{"formula": "Al2MgO4 spinel", "xc": "MPB, on r2SCAN with the gap of HSE06", "shortest wavelength at which a waveguide's dispersion is anomalous [nm]": 560}